First-principles data

Compound, Functional, Volume of the unit cell (Z = 4) [Å³]
hessite (silver telluride), DFT-PBE, 281.4